Computed values

monoclinic As4Ni4Ti2Zr (Pm, No. 6) / r2SCAN with spin–orbit coupling (remark: The undoped crystal's own electrons and holes change the coefficient by 10 μV/K or more up to 10²¹ per cm³ at 300 K, up to 10²¹ at 600 K and up to 10²¹ at 900 K, and the second set's often at heavier doping and lower temperature too. Those values, of which some even have their sign reversed, hang on the overlap, and on giving electrons and holes the same relaxation time. r2SCAN can close a real gap. HSE06 gives these bands no gap) / intrinsic σ/τ along the most conductive axis at 300 K: 26 ×10¹⁸ per Ω m s / intrinsic σ/τ along the most conductive axis at 600 K: 33 ×10¹⁸ per Ω m s / intrinsic σ/τ along the most conductive axis at 900 K: 40 ×10¹⁸ per Ω m s / undoped electrical conductivity normalised by relaxation time τ (second principal axis, 300 K): 19 ×10¹⁸ per Ω m s / undoped electrical conductivity normalised by relaxation time τ (second principal axis, 600 K): 21 ×10¹⁸ per Ω m s / undoped electrical conductivity normalised by relaxation time τ (second principal axis, 900 K): 22 ×10¹⁸ per Ω m s
monoclinic GaTe / r2SCAN with spin–orbit coupling / intrinsic σ/τ along the most conductive axis at 600 K: 4e-05 ×10¹⁸ per Ω m s / intrinsic σ/τ along the most conductive axis at 900 K: 0.0045 ×10¹⁸ per Ω m s / undoped electrical conductivity normalised by relaxation time τ (second principal axis, 600 K): 3.6e-05 ×10¹⁸ per Ω m s / undoped electrical conductivity normalised by relaxation time τ (second principal axis, 900 K): 0.0041 ×10¹⁸ per Ω m s / intrinsic conductivity per relaxation time σ/τ at 600 K along the least conductive axis: 1.1e-05 ×10¹⁸ per Ω m s / intrinsic conductivity per relaxation time σ/τ at 900 K along the least conductive axis: 0.0016 ×10¹⁸ per Ω m s
orthorhombic Cd4OS3 (Pmn2_1, No. 31) / r2SCAN with spin–orbit coupling (remark: The undoped crystal's own electrons and holes change the coefficient by 10 μV/K or more up to 10¹⁸ per cm³ at 900 K, and the second set's often at heavier doping and lower temperature too. Those values hang on the gap, and on giving electrons and holes the same relaxation time. r2SCAN usually makes a gap too narrow. HSE06 gives these bands a gap of 1.77 eV) / ratio of a-axis electrical conductivity to relaxation time at 600 K without doping: 8.8e-05 ×10¹⁸ per Ω m s / ratio of a-axis electrical conductivity to relaxation time at 900 K without doping: 0.0067 ×10¹⁸ per Ω m s / undoped electrical conductivity over relaxation time along the b axis at 600 K: 8.4e-05 ×10¹⁸ per Ω m s / undoped electrical conductivity over relaxation time along the b axis at 900 K: 0.0065 ×10¹⁸ per Ω m s / intrinsic c-axis conductivity normalised by the relaxation time τ at 600 K: 8.8e-05 ×10¹⁸ per Ω m s / intrinsic c-axis conductivity normalised by the relaxation time τ at 900 K: 0.0070 ×10¹⁸ per Ω m s
hexagonal Ca5FP3 (P6_3/mcm, No. 193) / r2SCAN with spin–orbit coupling / ratio of a-axis electrical conductivity to relaxation time at 600 K without doping: 0.00032 ×10¹⁸ per Ω m s / ratio of a-axis electrical conductivity to relaxation time at 900 K without doping: 0.014 ×10¹⁸ per Ω m s / intrinsic c-axis conductivity normalised by the relaxation time τ at 600 K: 0.00086 ×10¹⁸ per Ω m s / intrinsic c-axis conductivity normalised by the relaxation time τ at 900 K: 0.037 ×10¹⁸ per Ω m s